DFT results

## tetragonal Ru2CoY3 (P4/mmm)
r²SCAN results
largest spin moment within a sphere: 1.42 μB

## TiPtSn (100) (F-43m)/potassium uranate (001) (I4/mmm) heterostructure
r2SCAN+rVV10 with HSE06 band edges results
valence offset (film less substrate): 1.85 eV
conduction offset (film less substrate): -0.23 eV